Simulation summary

## AgBSe$_2$ (space group P$\bar{1}$)
HSE06 + SOC results
undoped Seebeck coefficient along the best-conducting direction at 900 K: -599 μV/K
undoped Seebeck coefficient along the second-best conducting direction at 900 K: 249 μV/K
thermopower S at 900 K (undoped, direction of third-highest electrical conductivity): -168 μV/K

## Ag$_3$K$_3$As$_2$ (space group R$\bar{3}$m)
HSE06 + SOC results
S$_a$ (undoped, 900 K): -702 μV/K
c-axis Seebeck coefficient α$_c$ (undoped, T = 900 K): 225 μV/K

## Ga$_2$SbP (space group I$\bar{4}$2d)
HSE06 + SOC results
intrinsic Seebeck coefficient at 900 K: -368 μV/K

## BeHgSe$_2$ (space group I$\bar{4}$2d)
r²SCAN + SOC results
S$_a$ (undoped, 900 K): -500 μV/K
c-axis Seebeck coefficient α$_c$ (undoped, T = 900 K): -408 μV/K

## PdBr$_2$ (space group C2/c)
r²SCAN + SOC results
remark: The undoped crystal's own electrons and holes change the coefficient by 10 μV/K or more up to 10¹⁸ per cm³ at 600 K and up to 10¹⁹ at 900 K, and the second set's often at heavier doping and lower temperature too. Those values, of which some even have their sign reversed, hang on the gap, and on giving electrons and holes the same relaxation time. r2SCAN usually makes a gap too narrow. HSE06 gives these bands a gap of 1.84 eV
undoped Seebeck coefficient along the best-conducting direction at 600 K: -589 μV/K
undoped Seebeck coefficient along the best-conducting direction at 900 K: -438 μV/K
undoped Seebeck coefficient along the second-best conducting direction at 600 K: -535 μV/K
undoped Seebeck coefficient along the second-best conducting direction at 900 K: -432 μV/K
thermopower S at 600 K (undoped, direction of third-highest electrical conductivity): 358 μV/K
thermopower S at 900 K (undoped, direction of third-highest electrical conductivity): 189 μV/K

## AlGaO$_2$ (space group R$\bar{3}$m)
r²SCAN + SOC results
remark: The undoped crystal's own electrons and holes change the coefficient by 10 μV/K or more up to 10¹⁹ per cm³ at 300 K, up to 10²⁰ at 600 K and up to 10²⁰ at 900 K, and the second set's often at heavier doping and lower temperature too. Those values hang on the overlap, and on giving electrons and holes the same relaxation time. r2SCAN can close a real gap. HSE06 gives these bands a gap of 0.08 eV
intrinsic Seebeck coefficient at 300 K: 72 μV/K
intrinsic Seebeck coefficient at 600 K: 55 μV/K
intrinsic Seebeck coefficient at 900 K: 33 μV/K

## NbNiAs (space group Pnma)
r²SCAN + SOC results
remark: The undoped crystal's own electrons and holes change the coefficient by 10 μV/K or more up to 10²¹ per cm³ at 300 K, up to 10²¹ at 600 K and up to 10²¹ at 900 K, and the second set's often at heavier doping and lower temperature too. Those values, of which some even have their sign reversed, hang on the overlap, and on giving electrons and holes the same relaxation time. r2SCAN can close a real gap. HSE06 gives these bands no gap
intrinsic Seebeck coefficient at 300 K: 14 μV/K
intrinsic Seebeck coefficient at 600 K: 4 μV/K
intrinsic Seebeck coefficient at 900 K: -2 μV/K

## AlInSe$_2$ (space group C2/c)
r²SCAN + SOC results
remark: The undoped crystal's own electrons and holes change the coefficient by 10 μV/K or more up to 10¹⁸ per cm³ at 600 K and up to 10¹⁹ at 900 K, and the second set's often at heavier doping and lower temperature too. Those values, of which some even have their sign reversed, hang on the gap, and on giving electrons and holes the same relaxation time. r2SCAN usually makes a gap too narrow. HSE06 gives these bands a gap of 0.56 eV
intrinsic Seebeck coefficient at 300 K: -178 μV/K
intrinsic Seebeck coefficient at 600 K: -97 μV/K
intrinsic Seebeck coefficient at 900 K: -78 μV/K

## ε-InSe
HSE06 + SOC results
intrinsic Seebeck coefficient at 600 K: -414 μV/K
intrinsic Seebeck coefficient at 900 K: -295 μV/K

## TlKO (space group C2/m)
r²SCAN + SOC results
undoped Seebeck coefficient along the best-conducting direction at 900 K: -614 μV/K
undoped Seebeck coefficient along the second-best conducting direction at 900 K: -360 μV/K
thermopower S at 900 K (undoped, direction of third-highest electrical conductivity): -609 μV/K

## monoclinic NiP$_2$
r²SCAN + SOC results
remark: The undoped crystal's own electrons and holes change the coefficient by 10 μV/K or more up to 10¹⁹ per cm³ at 600 K and up to 10²⁰ at 900 K, and the second set's often at heavier doping and lower temperature too. Those values, of which some even have their sign reversed, hang on the gap, and on giving electrons and holes the same relaxation time. r2SCAN usually makes a gap too narrow
thermopower S at 300 K (undoped, direction of third-highest electrical conductivity): -603 μV/K
thermopower S at 600 K (undoped, direction of third-highest electrical conductivity): -258 μV/K
thermopower S at 900 K (undoped, direction of third-highest electrical conductivity): -210 μV/K

## TeSeO (space group P2$_1$/m)
HSE06 + SOC results
intrinsic Seebeck coefficient at 900 K: -640 μV/K

## RuNiZr$_2$Sb$_2$ (space group I$\bar{4}$2d)
HSE06 + SOC results
intrinsic Seebeck coefficient at 600 K: -54 μV/K
intrinsic Seebeck coefficient at 900 K: -78 μV/K

## HfIn$_3$Y$_3$Se$_8$ (space group R$\bar{3}$m)
r²SCAN + SOC results
remark: The undoped crystal's own electrons and holes change the coefficient by 10 μV/K or more up to 10¹⁸ per cm³ at 600 K and up to 10¹⁹ at 900 K, and the second set's often at heavier doping and lower temperature too. Those values hang on the gap, and on giving electrons and holes the same relaxation time. r2SCAN usually makes a gap too narrow. HSE06 gives these bands a gap of 0.60 eV
S$_a$ (undoped, 300 K): -103 μV/K
S$_a$ (undoped, 600 K): -71 μV/K
S$_a$ (undoped, 900 K): -53 μV/K
c-axis Seebeck coefficient α$_c$ (undoped, T = 300 K): 648 μV/K
c-axis Seebeck coefficient α$_c$ (undoped, T = 600 K): 392 μV/K
c-axis Seebeck coefficient α$_c$ (undoped, T = 900 K): 310 μV/K

## Bi$_2$Mg$_2$Sr (space group P$\bar{3}$m1)
r²SCAN + SOC results
remark: The undoped crystal's own electrons and holes change the coefficient by 10 μV/K or more up to 10¹⁸ per cm³ at 600 K and up to 10¹⁹ at 900 K, and the second set's often at heavier doping and lower temperature too. Those values hang on the gap, and on giving electrons and holes the same relaxation time. r2SCAN usually makes a gap too narrow. HSE06 gives these bands a gap of 0.50 eV
S$_a$ (undoped, 300 K): -291 μV/K
S$_a$ (undoped, 600 K): -206 μV/K
S$_a$ (undoped, 900 K): -173 μV/K
c-axis Seebeck coefficient α$_c$ (undoped, T = 300 K): 518 μV/K
c-axis Seebeck coefficient α$_c$ (undoped, T = 600 K): 331 μV/K
c-axis Seebeck coefficient α$_c$ (undoped, T = 900 K): 235 μV/K

## Ba2HfS4 (space group I4/mmm)
r²SCAN + SOC results
remark: The undoped crystal's own electrons and holes change the coefficient by 10 μV/K or more up to 10¹⁸ per cm³ at 900 K, and the second set's often at heavier doping and lower temperature too. Those values hang on the gap, and on giving electrons and holes the same relaxation time. r2SCAN usually makes a gap too narrow. HSE06 gives these bands a gap of 1.62 eV
intrinsic Seebeck coefficient at 600 K: -651 μV/K
intrinsic Seebeck coefficient at 900 K: -477 μV/K

## SbS (space group P$\bar{3}$m1)
r²SCAN + SOC results
remark: The undoped crystal's own electrons and holes change the coefficient by 10 μV/K or more up to 10²⁰ per cm³ at 300 K, up to 10²⁰ at 600 K and up to 10²⁰ at 900 K, and the second set's often at heavier doping and lower temperature too. Those values, of which some even have their sign reversed, hang on the gap, and on giving electrons and holes the same relaxation time. r2SCAN usually makes a gap too narrow. HSE06 gives these bands a gap of 0.05 eV
S$_a$ (undoped, 300 K): -57 μV/K
S$_a$ (undoped, 600 K): -30 μV/K
S$_a$ (undoped, 900 K): -22 μV/K

## RuSbP (space group Pmn2$_1$)
HSE06 + SOC results
c-axis Seebeck coefficient α$_c$ (undoped, T = 300 K): 608 μV/K
c-axis Seebeck coefficient α$_c$ (undoped, T = 600 K): 350 μV/K
c-axis Seebeck coefficient α$_c$ (undoped, T = 900 K): 261 μV/K

## BaTe$_2$ (space group I4/mcm)
HSE06 + SOC results
intrinsic Seebeck coefficient at 600 K: 13 μV/K
intrinsic Seebeck coefficient at 900 K: 9 μV/K

## SnCu$_2$BaSe$_4$ (space group Ama2)
r²SCAN + SOC results
remark: The undoped crystal's own electrons and holes change the coefficient by 10 μV/K or more up to 10¹⁹ per cm³ at 900 K, and the second set's often at heavier doping and lower temperature too. Those values, of which some even have their sign reversed, hang on the gap, and on giving electrons and holes the same relaxation time. r2SCAN usually makes a gap too narrow
S$_a$ (undoped, 600 K): -323 μV/K
S$_a$ (undoped, 900 K): -207 μV/K
undoped b-axis Seebeck coefficient at 600 K: -527 μV/K
undoped b-axis Seebeck coefficient at 900 K: -309 μV/K
c-axis Seebeck coefficient α$_c$ (undoped, T = 600 K): -599 μV/K
c-axis Seebeck coefficient α$_c$ (undoped, T = 900 K): -385 μV/K

## InNaSe$_2$ (space group R$\bar{3}$m)
HSE06 + SOC results
intrinsic Seebeck coefficient at 900 K: -515 μV/K

## enargite-type Cu$_3$PSe$_4$
r²SCAN + SOC results
remark: The undoped crystal's own electrons and holes change the coefficient by 10 μV/K or more up to 10¹⁹ per cm³ at 600 K and up to 10²⁰ at 900 K, and the second set's often at heavier doping and lower temperature too. Those values, of which some even have their sign reversed, hang on the gap, and on giving electrons and holes the same relaxation time. r2SCAN usually makes a gap too narrow. HSE06 gives these bands a gap of 1.02 eV
c-axis Seebeck coefficient α$_c$ (undoped, T = 300 K): -453 μV/K
c-axis Seebeck coefficient α$_c$ (undoped, T = 600 K): -176 μV/K
c-axis Seebeck coefficient α$_c$ (undoped, T = 900 K): -53 μV/K

## proustite (Ag$_3$AsS$_3$)
HSE06 + SOC results
intrinsic Seebeck coefficient at 900 K: -2 μV/K

## SrGa2P2 (space group R-3m)
r²SCAN + SOC results
remark: The undoped crystal's own electrons and holes change the coefficient by 10 μV/K or more up to 10¹⁸ per cm³ at 600 K and up to 10¹⁹ at 900 K, and the second set's often at heavier doping and lower temperature too. Those values hang on the gap, and on giving electrons and holes the same relaxation time. r2SCAN usually makes a gap too narrow. HSE06 gives these bands a gap of 0.56 eV
S$_a$ (undoped, 300 K): -235 μV/K
S$_a$ (undoped, 600 K): -204 μV/K
S$_a$ (undoped, 900 K): -192 μV/K
c-axis Seebeck coefficient α$_c$ (undoped, T = 300 K): 503 μV/K
c-axis Seebeck coefficient α$_c$ (undoped, T = 600 K): 294 μV/K
c-axis Seebeck coefficient α$_c$ (undoped, T = 900 K): 230 μV/K